Computed values

We ran r2SCAN on Al2SiSnSr3 (space group Imm2, orthorhombic) and found that its interband contribution to ε2 at 0.5 eV is 4.2, its interband contribution to ε2 at 0.75 eV is 5.2, its interband contribution to ε2 at 1 eV is 10, its interband contribution to ε2 at 1.25 eV is 9.2, its interband contribution to ε2 at 1.5 eV is 8.2 and its interband contribution to ε2 at 2 eV is 14.
We ran r2SCAN on Au3CaSi (space group P4/nmm, tetragonal) and found that its interband contribution to ε2 at 0.5 eV is 29, its interband contribution to ε2 at 0.75 eV is 24, its interband contribution to ε2 at 1 eV is 27, its interband contribution to ε2 at 1.25 eV is 21, its interband contribution to ε2 at 1.5 eV is 20 and its interband contribution to ε2 at 2 eV is 12.